First-principles data

At the r²SCAN level, Au4Pd3Hf2 (space group C2/m) shows an occupation n_5d per Hf atom of 2.9, an occupied Hf 5d band centre relative to E_F of -3.23 eV, an occupation n_4d per Pd atom of 9.3, an occupied Pd 4d band centre relative to E_F of -3.11 eV, an occupation n_5d per Au atom of 9.6 and an occupied Au 5d band centre relative to E_F of -5.05 eV.

According to r²SCAN, InAgCu (space group Ima2) has an occupation n_5p per In atom of 2.5 and an occupied In 5p band centre relative to E_F of -3.60 eV.

According to r²SCAN, HfFe3Zn9 (space group C2/m) has an occupation n_5d per Hf atom of 3.6, an occupied Hf 5d band centre relative to E_F of -2.17 eV, an occupation n_3d per Fe atom of 6.9, an occupied Fe 3d band centre relative to E_F of -2.59 eV, an occupation n_3d per Zn atom of 10 and an occupied Zn 3d band centre relative to E_F of -7.56 eV.

At the r²SCAN level, ZnZr6Sc (space group Amm2) shows an occupation n_3d per Sc atom of 1.8, an occupied Sc 3d band centre relative to E_F of -1.13 eV, an occupation n_4d per Zr atom of 3.2, an occupied Zr 4d band centre relative to E_F of -1.36 eV, an occupation n_3d per Zn atom of 9.9 and an occupied Zn 3d band centre relative to E_F of -7.04 eV.

At the r²SCAN level, LaYO4 (space group Cm) shows an occupation n_5d per La atom of 1.1, an occupied La 5d band center relative to the valence band maximum of -2.47 eV, an occupation n_4f per La atom of 0.2, an occupied La 4f band center relative to the valence band maximum of -1.46 eV, an occupation n_4d per Y atom of 1.1 and an occupied Y 4d band center relative to the valence band maximum of -2.20 eV.

At the r²SCAN level, ZnNi4Fe3 (space group Pmmm) shows an occupation n_3d per Fe atom of 6.7, an occupied Fe 3d band centre relative to E_F of -3.19 eV, an occupation n_3d per Ni atom of 8.9, an occupied Ni 3d band centre relative to E_F of -2.27 eV, an occupation n_3d per Zn atom of 10 and an occupied Zn 3d band centre relative to E_F of -7.48 eV.

According to r²SCAN, RuSr2KO5 (space group Immm) has an occupation n_3p per K atom of 6.0, an occupied K 3p band center relative to the valence band maximum of -12.55 eV, an occupation n_4d per Ru atom of 5.6, an occupied Ru 4d band center relative to the valence band maximum of -3.99 eV, an occupation n_2p per O atom of 5.1 and an occupied O 2p band center relative to the valence band maximum of -2.21 eV.

According to r2SCAN+rVV10, C12H12O4 (space group P-1) has an occupation n_2p per C atom of 2.7, an occupied C 2p band center relative to the valence band maximum of -5.52 eV, an occupation n_1s per H atom of 0.7, an occupied H 1s band center relative to the valence band maximum of -5.91 eV, an occupation n_2p per O atom of 4.4 and an occupied O 2p band center relative to the valence band maximum of -4.85 eV.

At the r²SCAN level, K3VO8 (space group I-42m) shows an occupation n_3p per K atom of 6.0, an occupied K 3p band center relative to the valence band maximum of -12.41 eV, an occupation n_3d per V atom of 2.8, an occupied V 3d band center relative to the valence band maximum of -3.57 eV, an occupation n_2p per O atom of 4.4 and an occupied O 2p band center relative to the valence band maximum of -3.66 eV.

According to r²SCAN, Ru3Sm2Ge5 (space group Ibam) has an occupation n_4p per Ge atom of 2.7 and an occupied Ge 4p band centre relative to E_F of -3.59 eV.

At the r2SCAN+rVV10 level, elpasolite GdKCs2Cl6 shows an occupation n_5p per Cs atom of 6.0, an occupied Cs 5p band center relative to the valence band maximum of -6.06 eV, an occupation n_3p per K atom of 6.0, an occupied K 3p band center relative to the valence band maximum of -10.54 eV, an occupation n_5d per Gd atom of 1.7 and an occupation n_4f per Gd atom of 7.1.

At the r²SCAN level, ZrCrAgS4 (space group Cm) shows an occupation n_4d per Ag atom of 9.8, an occupied Ag 4d band center relative to the valence band maximum of -3.36 eV, an occupation n_3d per Cr atom of 4.7, an occupied Cr 3d band center relative to the valence band maximum of -2.30 eV, an occupation n_4d per Zr atom of 2.6 and an occupation n_3p per S atom of 4.7.

According to r2SCAN+rVV10, C14H10O2N4 (space group P-1) has an occupation n_2p per N atom of 3.6 and an occupied N 2p band center relative to the valence band maximum of -3.81 eV.

At the r²SCAN level, La3BO3N2 (space group Pnma) shows an occupation n_5d per La atom of 1.2, an occupied La 5d band center relative to the valence band maximum of -2.75 eV, an occupation n_4f per La atom of 0.2, an occupied La 4f band center relative to the valence band maximum of -1.90 eV, an occupation n_2p per B atom of 1.1 and an occupied B 2p band center relative to the valence band maximum of -4.05 eV.

According to r2SCAN+rVV10, La6CaTe8 (space group Fm-3m) has an occupation n_5d per La atom of 2.1, an occupation n_4f per La atom of 0.2, an occupied La 4f band centre relative to E_F of -2.35 eV, an occupation n_5s per Te atom of 1.6, an occupied Te 5s band centre relative to E_F of -11.83 eV and an occupation n_5p per Te atom of 4.5.

At the r2SCAN+rVV10 level, C12H12N4O8P2Zn2 (space group P2_1/c) shows an occupation n_3d per Zn atom of 9.9, an occupied Zn 3d band center relative to the valence band maximum of -4.16 eV, an occupation n_2p per C atom of 2.8, an occupied C 2p band center relative to the valence band maximum of -4.85 eV, an occupation n_3p per P atom of 1.1 and an occupied P 3p band center relative to the valence band maximum of -5.29 eV.

According to r²SCAN, Ba2CaBiO6 (space group Fm-3m) has an occupation n_2p per O atom of 5.1 and an occupied O 2p band centre relative to E_F of -1.36 eV.

At the r²SCAN level, Tl2Zr6H (space group Fm-3m) shows an occupation n_4d per Zr atom of 3.1, an occupied Zr 4d band centre relative to E_F of -1.49 eV, an occupation n_6s per Tl atom of 1.2, an occupied Tl 6s band centre relative to E_F of -7.56 eV, an occupation n_6p per Tl atom of 2.5 and an occupied Tl 6p band centre relative to E_F of -2.38 eV.

At the r²SCAN level, RhCo8Fe2 (space group C2/m) shows an occupation n_3d per Fe atom of 6.7, an occupied Fe 3d band centre relative to E_F of -2.96 eV, an occupation n_3d per Co atom of 7.7, an occupied Co 3d band centre relative to E_F of -2.80 eV, an occupation n_4d per Rh atom of 8.4 and an occupied Rh 4d band centre relative to E_F of -3.38 eV.

At the r²SCAN level, Cu4AuSi (space group Imma) shows an occupation n_3d per Cu atom of 9.7, an occupied Cu 3d band centre relative to E_F of -3.31 eV, an occupation n_5d per Au atom of 9.7, an occupied Au 5d band centre relative to E_F of -4.85 eV, an occupation n_3p per Si atom of 3.1 and an occupied Si 3p band centre relative to E_F of -4.77 eV.

According to r²SCAN, AlPtRhTi (space group I-4m2) has an occupation n_3d per Ti atom of 2.8, an occupied Ti 3d band centre relative to E_F of -3.01 eV, an occupation n_4d per Rh atom of 8.4, an occupied Rh 4d band centre relative to E_F of -3.36 eV, an occupation n_5d per Pt atom of 8.9 and an occupied Pt 5d band centre relative to E_F of -4.71 eV.

According to r2SCAN+rVV10, Sr3Sb2 (space group Pnma) has an occupation n_5s per Sb atom of 1.8, an occupied Sb 5s band center relative to the valence band maximum of -7.98 eV, an occupation n_5p per Sb atom of 4.9 and an occupied Sb 5p band center relative to the valence band maximum of -1.09 eV.

At the r²SCAN level, cubic Laves phase Os2Pr shows an occupation n_5d per Pr atom of 2.3, an occupied Pr 5d band centre relative to E_F of -2.58 eV, an occupation n_5d per Os atom of 6.9 and an occupied Os 5d band centre relative to E_F of -2.59 eV.

At the r2SCAN+rVV10 level, ZrKCs2Cl6 (space group Fm-3m) shows an occupation n_3p per Cl atom of 5.6 and an occupied Cl 3p band center relative to the valence band maximum of -5.18 eV.